Calculated properties

At the Meep, on r2SCAN+rVV10 with the gap of HSE06 level, GeSiS3 (P21/c, monoclinic) shows an efficiency of a flat lens's zone at 532 nm of 67.6 %.